Computed values

Q: What does GGA-PBEsol give for Hf2CuB2 (Cmmm, No. 65)?
A: The unit-cell volume is 124.2 Å³ and the number of atoms in the cell is 10.